Calculated properties

With GGA-PBE, we obtain for DyPdSb (space group F-43m) a cell volume V (12 atoms) of 287.2 Å³ and a volume per atom of 23.93 Å³.
With HSE06+D3, we obtain for Ti₂NdNaO₆ (space group Pmn2₁, #31) a unit cell volume (20 atoms) of 219.2 Å³.
With r²SCAN, we obtain for Be₂IrBa (space group R-3m, #166) a cell volume (hexagonal axes) of 231.2 Å³ and a number of formula units Z of 3.
With r²SCAN, we obtain for In₂Ca₄Te₅ (space group R-3m, #166) a unit cell volume (hexagonal axes, 33 atoms) of 1074 Å³.
With r²SCAN, we obtain for rock-salt YSb a cell volume V of 239.7 Å³ and a number of formula units Z of 4.
Calculations on FePt (space group R-3m, #166) with GGA-PBEsol yield a unit cell volume (hexagonal axes, Z = 3) of 81.09 Å³ and a volume per atom of 13.51 Å³.
Calculations on FeNiB2 (space group Pmmn) with r²SCAN yield a unit cell volume of 63.68 Å³ and a number of atoms in the cell of 8.
With HSEsol, we obtain for Ag₂GeS₃ (space group Cmc2₁, #36) a volume of the conventional unit cell (Z = 4) of 520.6 Å³ and a volume per atom of 21.69 Å³.
With HSE, we obtain for Cd₄AsSe₂I (space group Fmm2, #42) a volume of the unit cell (Z = 4) of 1004 Å³.
With r²SCAN, we obtain for Ir₅NiMg₂B₂ (space group P4/mbm, #127) a unit cell volume of 252.6 Å³, a number of atoms in the cell of 20 and a volume per atom of 12.63 Å³.
With r2SCAN+U, we obtain for AlMo2(BO3)3 (space group P-3c1) a conventional cell volume (Z = 2) of 281.4 Å³ and a volume per atom of 9.380 Å³.
With r²SCAN, we obtain for Nb₃Ca₂O₈ (space group C2/m, #12) a unit cell volume (Z = 2) of 346.1 Å³ and a volume per atom of 13.31 Å³.
Calculations on Sc₈C₃N (space group R-3m, #166) with r²SCAN yield a unit cell volume (hexagonal axes, 36 atoms) of 618.5 Å³.
Calculations on BaAlRhO4 (space group P3) with r²SCAN yield a cell volume of 892.6 Å³ and a number of atoms in the cell of 56.
With r2SCAN+rVV10, we obtain for BeNa₃H₅ (space group I4/mcm, #140) a volume of the unit cell of 385.9 Å³ and a number of atoms in the cell of 36.
With GGA-PBE, we obtain for epsilon-Mn₄N a volume of the unit cell (Z = 1) of 53.00 Å³.